Crystal & Symmetry & Case & Theory & Remark & Result \\
\hline
rhombohedral Al10 O16 Zn1 & R3m & self-trapped hole & DFT-r2SCAN & - & self-trapping energy E$_{ST}$ 0.95 eV; energy level above the valence band maximum 2.32 eV; lattice deformation energy 1.37 eV; migration barrier 0.31 eV \\
cerussite (PbCO$_{3}$) & - & interstitial Cu atom, in the growth that favours it most & r2SCAN with HSE06 band edges & - & formation energy E$_{f}$ of the defect with charge +3 for a Fermi level at the top of the valence band -2.78 eV; formation energy E$_{f}$ of the defect with charge +2 for a Fermi level at the top of the valence band -2.53 eV; formation energy E$_{f}$ of the defect with charge +1 for a Fermi level at the top of the valence band -1.06 eV; formation energy E$_{f}$ of the defect with charge 0 for a Fermi level at the top of the valence band 3.17 eV; formation energy E$_{f}$ of the defect with charge -1 for a Fermi level at the top of the valence band 6.77 eV \\
tetragonal Ag1 C2 Rb1 & P4/mmm & - & DFT-HSE06 & - & computed E$_{g}$ 3.70 eV \\
tetragonal Ba1 Ga1 Mg1 & P4/nmm & - & DFT-r2SCAN & - & elastic modulus c$_{11}$ 59.9 GPa; elastic modulus c$_{12}$ 10.7 GPa; elastic modulus c$_{13}$ 18.1 GPa; elastic modulus c$_{33}$ 33.2 GPa; elastic modulus c$_{44}$ 15.9 GPa; elastic modulus c$_{66}$ 21.5 GPa \\
BiOF(001)/NaAlF$_{4}$(010) heterointerface & - & - & r2SCAN+rVV10 with HSE06 band edges & - & hole barrier from BiOF into NaAlF$_{4}$ 2.32 eV \\
CoAuCu & P3m1 & +2% biaxial strain in the (11-20) plane & EAM (force field) & - & atomic volume 13.9 Å³/atom \\
triclinic Hf3 O8 Ti1 & P$\bar{1}$ & Cr substituting for Hf, site 2i at 0.22 0.79 0.77 & r2SCAN with HSE06 band edges & - & free-to-bound emission linewidth at 300 K (electron capture in charge state 0) 0.69 eV \\
tetragonal Au1 Co3 Sc4 & P4/mmm & - & DFT-r2SCAN & - & logarithmic volume derivative of the magnetic moment 1.41; modulus of hydrostatic compression 104 GPa \\
amorphous Zr$_{0.56}$La$_{0.36}$Hf$_{0.08}$O$_{1.82}$ & - & - & r2SCAN with HSE06's shift & a learned potential made the glass & computed Tauc band gap 5.186 eV; n(633 nm) 2.116 \\
orthorhombic C4 Si3 Ti1 & Pmm2 & +0.5% biaxial strain in the (001) plane & SevenNet-l3i5 (machine-learned potential) & - & atomic volume 11.0 Å³/atom \\
tetragonal Ba1 F6 K1 Ru1 & I$\bar{4}$ & - & DFT-r2SCAN & - & crystal density 4.65 g/cm^3; E$_{compound}$ − E$_{competing}$ phases 58 meV/atom; E$_{coh}$ 4.54 eV per atom \\
rhombohedral In2 Ni3 Ti2 & R$\bar{3}$m & - & DFT-r2SCAN & - & Ti-site V$_{zz}$ 4.17 ×10²¹ V/m²; η$_{Q}$(Ti) 0.00; magnitude of the Ti quadrupole coupling constant 24.9 MHz; highest pure quadrupole resonance frequency of titanium 5.34 MHz; In-site V$_{zz}$ -2.46 ×10²¹ V/m²; η$_{Q}$(In) 0.00 \\